Simulation summary

Within PBEsol, ordered NbW0.5Mo4.5 [Immm] (remark: doubtful) is found to have a mixing energy relative to NbMo3 and WMo3 in the Immm structure of -3.881 meV/atom.